Simulation summary

Crystal	Space group	Method	Result
Ba2CuO2Br	R-3m	r2SCAN+rVV10	shear modulus 15.1 GPa; Young's modulus 41.0 GPa; Poisson ratio 0.36; density 4.85 g/cm³; hydrostatic bulk modulus 47.6 GPa; universal anisotropy index 0.86
cubic Sc3ZrO (scandium zirconium oxide)	Pm-3m, No. 221	PBEsol	shear modulus 41 GPa; Young's modulus 107 GPa
monoclinic BaV10O17 (barium vanadium oxide)	C2/c, No. 15	r2SCAN+U	shear modulus 90 GPa; Young's modulus 230 GPa
monoclinic C15H12ClNO2	C2, No. 5	r2SCAN+rVV10	shear modulus 4.7 GPa; Young's modulus 12.4 GPa; Poisson ratio 0.32; density 1.46 g/cm³; hydrostatic bulk modulus 10.9 GPa; universal anisotropy index 1.5
Ge4SeS3	P-1	r2SCAN+rVV10	shear modulus 22.4 GPa; Young's modulus 53.8 GPa; Poisson ratio 0.20; density 4.44 g/cm³; hydrostatic bulk modulus 25.8 GPa; universal anisotropy index 1.6
LaHfIr2Zn	I-4m2	r2SCAN	shear modulus 23.5 GPa; Young's modulus 66.5 GPa; Poisson ratio 0.42; density 12.5 g/cm³; hydrostatic bulk modulus 133 GPa; universal anisotropy index 1.9
monoclinic SrLaMgNbO6	Pc, No. 7	r2SCAN	shear modulus 81 GPa; Young's modulus 206 GPa
tetragonal Co-Pt compound CoPt4	I4/mmm, No. 139	r2SCAN	shear modulus 84 GPa; Young's modulus 226 GPa